Computed values

UPaRb2Se6 (#225) was studied in r2SCAN+rVV10, where its total spin moment equals 0.00 μB per formula unit.
Within r2SCANh, Al2Ga2Au3NaS8 (#55) is found to have a magnetic moment of 0.00 μB per formula unit.
Within r²SCAN, Fe3ZnN4 (#215) is found to have a magnetic moment of 0.00 μB/formula unit.
Mn2Cr3Li13Si10HF10 (#99) was studied in r²SCAN (remark: the magnetic order is undecided), where its total magnetic moment equals 1.71 μB/formula unit.